DFT results

Q: What does AMSET, without screening, in r²SCAN with spin-orbit coupling give for Au3TaTe4 (space group P-43m, no. 215) (temperature: 900, carriers: electrons, doping: 19)?
A: The mobility of electrons at 900 K by AMSET is 3 cm²/(V s), the Seebeck coefficient with 10¹⁹ electrons per cm³ at 900 K by AMSET is -617 μV/K and the peak power factor with electrons at 900 K by AMSET is 15.5 μW/(cm K²).

Task: estimate the AMSET without the carriers' screening of phonons (r²SCAN's bands fitted to HSE06's, with spin-orbit coupling) result for tetradymite-type Bi2Se2Te.
Answer: mobility of electrons at 900 K by AMSET 73 cm²/(V s), Seebeck coefficient with 10¹⁹ electrons per cm³ at 900 K by AMSET -132 μV/K, mobility of electrons at 900 K by AMSET along the second-best axis 106 cm²/(V s), rate at which polar phonons scatter electrons in the pure crystal at 900 K 116.1 per ps, share of polar phonons in the pure crystal's scattering of electrons at 900 K 93 % and conductivity with 10¹⁹ electrons per cm³ at 900 K by AMSET 192 S/cm